Computed values

- rhombohedral CeCr(BO$_3$)$_2$ (R$\bar{3}$): r2SCAN+U bulk modulus K 162 GPa
- tetragonal Ba$_2$Pt$_4$Zn$_3$Sn (P$\bar{4}$m2): DFT-r2SCAN ħω_p 4.27 eV, Fermi velocity v$_F$ (rms) 6.04 ×10⁵ m/s, interconnect figure of merit ρλ 17.2 ×10⁻¹⁶ Ω m², lowest plasma frequency ω$_p$ 2.43 eV, max. plasma freq. 4.94 eV, ρλ product along the best axis 13.1 ×10⁻¹⁶ Ω m²
- monoclinic Tl$_3$CaPu$_2$S$_6$ (C2/m): r2SCAN+rVV10 occupation n_6s per Tl atom 1.9, centroid of the occupied Tl 6s PDOS (E$_{VBM}$ = 0) -4.64 eV, occupation n_6p per Tl atom 0.9, occupation n_6d per Pu atom 2.3, occupation n_5f per Pu atom 5.1, centroid of the occupied Pu 5f PDOS (E$_{VBM}$ = 0) -1.37 eV
- monoclinic Na$_6$Mg$_3$Si$_4$Se$_{12}$ (P2): r2SCAN+rVV10 theoretical density 3.65 g/cc, E$_{hull}$ (compound itself excluded from the hull) 6 meV/atom, cohesive energy per atom 3.66 eV per atom